Simulation summary

Task: estimate the HSE06 result for SnInSc$_{4}$C$_{2}$ in #187.
Answer: unit-cell volume (Z = 1) 146.8 Å³

Q: What does SCAN give for InAg$_{2}$Zr in #99?
A: The unit cell volume (Z = 1) is 77.62 Å³ and the volume per atom is 19.41 Å³.

Task: estimate the r²SCAN result for Ta$_{4}$Ir$_{4}$LaSr$_{7}$O$_{24}$ in #146.
Answer: unit-cell volume (hexagonal axes, Z = 3) 1526 Å³

Task: estimate the r²SCAN+rVV10 result for Ge$_{2}$O$_{3}$ in #148.
Answer: cell volume V (hexagonal axes) 394.5 Å³ and number of atoms in the cell 30